Calculated properties

Crystal	Symmetry	Functional	Result
Ge2 La1 Mg1 Pt1	I-4m2	DFT-r2SCAN	unit cell volume 200.5 Å³; number of atoms in the cell 10
MgLaCu2P2	P-3m1	DFT-HSE06	unit cell volume (Z = 1) 105.2 Å³; volume per atom 17.53 Å³
Al1 Cu2 Ti3	P4/mmm	DFT-HSE06	unit cell volume (6 atoms) 89.10 Å³
RhAgP2O8	C2/m	DFT-r2SCAN	unit cell volume 287.8 Å³; number of atoms in the cell 24